Computed values

According to r²SCAN, trigonal BaF6HgSr [P3m1, trigonal] has a ρ_calc of 5.97 g/cc, a formation energy with respect to competing phases of 29 meV/atom and an E_coh of 4.38 eV atom⁻¹.